* Y<sub>4</sub>Hf<sub>2</sub>AsP<sub>5</sub> (C2/m, No. 12): PBEsol unit cell volume 490.8 Å³, number of atoms in the cell 24
* Li<sub>2</sub>TaAsO<sub>6</sub> (R3, No. 146): PBE unit-cell volume (hexagonal axes, 30 atoms) 323.4 Å³, volume per atom 10.78 Å³
* Ga<sub>3</sub>AlP<sub>3</sub>Sb (Cm, No. 8): GFN1-xTB (tight binding) unit cell volume 377.7 Å³, number of atoms in the cell 16
* 1T-hafnium(IV) sulfide: PBE+D3(BJ) unit-cell volume 64.94 Å³, number of atoms in the cell 3
* Zr4SnSi (P4/mcc): r²SCAN volume of the conventional unit cell 253.9 Å³, number of atoms in the cell 12
* Tb5Tl3 (I4/mcm): r²SCAN cell volume V (32 atoms) 913.3 Å³
* yttrium orthoniobate (P2<sub>1</sub>/c, No. 14): PBEsol volume of the conventional unit cell (12 atoms) 155.4 Å³
* weberite calcium pyroantimonate: r²SCAN unit cell volume 559.7 Å³, number of formula units Z 4
* NbW<sub>2</sub>MoC<sub>4</sub> (Cmm2, No. 35): mBEEF conventional cell volume 167.8 Å³, number of formula units Z 2
* Eu<sub>2</sub>CN<sub>2</sub>Cl<sub>2</sub> (C2/m, No. 12): PET-OMat-S (machine-learned potential) unit-cell volume (Z = 2) 293.1 Å³
* Ru<sub>3</sub>PtAl<sub>4</sub> (R-3m, No. 166): PET-MAD-S 1.6 (machine-learned potential) unit-cell volume (hexagonal axes, 24 atoms) 321.6 Å³
* CrAl5 (P6322): PET-OMAD-S (machine-learned potential) cell volume (12 atoms) 172.7 Å³